First-principles data

the titanium tin selenide TiSnSe (P4/nmm, No. 129) was studied in BEEF-vdW, where its unit cell volume equals 125.5 Å³ and its number of atoms in the cell equals 6.
Pb$_{3}$ZnSe$_{2}$Te$_{2}$ (R3m, No. 160) was studied in r2SCAN meta-GGA, where its unit cell volume (hexagonal axes, Z = 3) equals 731.6 Å³.
Within MACE-MPA-0 (machine-learned potential), the magnesium zinc oxide MgZn$_{4}$O$_{5}$ (P3m1, No. 156) is found to have a unit cell volume of 247.2 Å³, a number of atoms in the cell of 20 and a volume per atom of 12.36 Å³.
BNO$_{4}$ (P3$_{1}$21, No. 152) was studied in HSE06 hybrid DFT, where its volume of the unit cell equals 134.6 Å³ and its number of atoms in the cell equals 18.
Within r2SCAN meta-GGA, NaAcSiSe$_{4}$ (Ama2, No. 40) is found to have a cell volume (28 atoms) of 779.5 Å³ and a volume per atom of 27.84 Å³.
Pb3Bi2S6 (Cmcm) was studied in optB86b-vdW, where its cell volume V (44 atoms) equals 1141 Å³.
Within r2SCAN+rVV10, Zr$_{2}$Te$_{3}$F$_{2}$ (P2$_{1}$, No. 4) is found to have a unit cell volume of 1414 Å³ and a number of formula units Z of 8.
Within r2SCAN meta-GGA, the copper zinc rhodium fluoride CuZnRhF$_{6}$ (P4$_{2}$nm, No. 102) is found to have a volume of the unit cell of 216.2 Å³ and a number of formula units Z of 2.
Within r2SCAN meta-GGA, CoPt intermetallic (I4$_{1}$/amd, No. 141) is found to have a cell volume V (Z = 4) of 106.9 Å³.
ZrTaSi2 (Pmc21) was studied in TM, where its volume of the unit cell equals 128.7 Å³ and its number of atoms in the cell equals 8.
Within SevenNet-0 (machine-learned potential), CsNO$_{3}$ (cesium nitrate) (R32, No. 155) is found to have a cell volume V (hexagonal axes) of 354.9 Å³, a number of formula units Z of 3 and a volume per atom of 23.66 Å³.
SnGeSi$_{2}$O$_{8}$ (Pmmm, No. 47) was studied in rigid-ion Morse (force field), where its unit cell volume equals 113.9 Å³, its number of formula units Z equals 1 and its volume per atom equals 9.495 Å³.
Within r2SCAN meta-GGA, Sc3AsTe2 (R-3m) is found to have a cell volume V (hexagonal axes) of 427.3 Å³ and a number of atoms in the cell of 18.
CrF$_{4}$ (chromium tetrafluoride) (C2/c, No. 15) was studied in r2SCAN+U, where its unit-cell volume equals 1002 Å³, its number of atoms in the cell equals 80 and its volume per atom equals 12.52 Å³.
Within r2SCAN meta-GGA, K$_{2}$SeOF$_{4}$ (Cmcm, No. 63) is found to have a unit cell volume (32 atoms) of 516.5 Å³ and a volume per atom of 16.14 Å³.
Within SevenNet-l3i5 (machine-learned potential), the ytterbium bismuth oxide Yb$_{4}$Bi$_{2}$O (I4/mmm, No. 139) is found to have a volume of the conventional unit cell of 358.5 Å³ and a number of atoms in the cell of 14.
Within GGA-PBEsol, the lutetium zinc indium carbide Lu$_{6}$ZnInC$_{2}$ (P4/mmm, No. 123) is found to have a unit cell volume of 208.1 Å³ and a number of atoms in the cell of 10.
Within r2SCAN+U, MnAgF4 (P2_1/c) is found to have a unit cell volume (12 atoms) of 156.2 Å³.
vanadium dioxide(B) (C2/m, No. 12) was studied in MACE-MPA-0 (machine-learned potential), where its unit cell volume (24 atoms) equals 289.0 Å³.
TiCo2Al5 (P2/m) was studied in HISS, where its volume of the unit cell (8 atoms) equals 108.2 Å³.
CuSc2ZrO (P4/mmm) was studied in MS2, where its cell volume equals 81.14 Å³, its number of formula units Z equals 1 and its volume per atom equals 16.23 Å³.
Within GGA-PBE, the hafnium zirconium nitride HfZrN$_{2}$ (P-6m2, No. 187) is found to have a conventional cell volume of 48.91 Å³ and a number of formula units Z of 1.
Within rSCAN, WGeSi (I4mm) is found to have a unit cell volume of 85.46 Å³, a number of atoms in the cell of 6 and a volume per atom of 14.24 Å³.
AlNbO$_{4}$ (aluminum niobate) (I4$_{1}$md, No. 109) was studied in r2SCAN meta-GGA, where its volume of the unit cell equals 247.4 Å³, its number of formula units Z equals 4 and its volume per atom equals 10.31 Å³.